DFT results

americium dibromide (#14)
functional: EV93
theoretical band gap: 1.01 eV

Ga<sub>4</sub>SSe<sub>2</sub>Te (#10)
functional: PBEsol+D3(BJ)
theoretical band gap: 0.92 eV